Calculations on Au₂TiAl (space group P4/mmm) with r²SCAN+D3(BJ) yield a unit cell volume (Z = 1) of 64.71 Å³. Calculations on hcp K (space group P63/mmc) with r²SCAN yield a unit cell volume (2 atoms) of 153.0 Å³.